DFT results

| Formula | Space group | Functional | Remark | Result |
|---|---|---|---|---|
| trippkeite CuAs2O4 | - | revPBE | it relaxed far from the starting structure | cell volume 667.8 Å³; number of formula units Z 4; volume per atom 23.85 Å³ |
| AgLiS | F-43m | LAK | - | cell volume (12 atoms) 226.7 Å³ |
| In2Ag2Cu4Au | C2/m | HSE | - | cell volume 288.6 Å³; number of atoms in the cell 18; volume per atom 16.03 Å³ |
| Zn4AgCa4 | I4/mmm | r²SCAN | - | cell volume 447.7 Å³; number of formula units Z 2 |